PBE+D3(BJ) run on tetragonal MgSn5O6 (space group P4mm, no. 99) finished: cell volume = 208.1 Å³, number of formula units Z = 1, volume per atom = 17.34 Å³
r²SCAN run on tetragonal CoBe2 (space group I4/mmm, no. 139) finished: cell volume = 49.80 Å³, number of atoms in the cell = 6
MACE-MPA-0 (machine-learned potential) run on trigonal CsInCdBr6 (space group P312, no. 149) finished: cell volume = 376.3 Å³, number of formula units Z = 1
Stillinger-Weber (force field) run on CdHg4Te5 (space group I-4) finished: cell volume = 675.1 Å³, number of formula units Z = 2, volume per atom = 33.76 Å³
HSE06+D3(BJ) run on monoclinic Bi3SbTe4S2 (space group Pm, no. 6) finished: cell volume = 290.0 Å³, number of atoms in the cell = 10
PET-OMAD-S (machine-learned potential) run on Mg (space group Im-3m) finished: cell volume = 44.81 Å³, number of atoms in the cell = 2
GGA-PBEsol run on Co (space group Fm-3m) finished: cell volume (4 atoms) = 42.00 Å³
r²SCAN run on MgCuTeF (space group P4/nmm) finished: cell volume (8 atoms) = 133.5 Å³, volume per atom = 16.68 Å³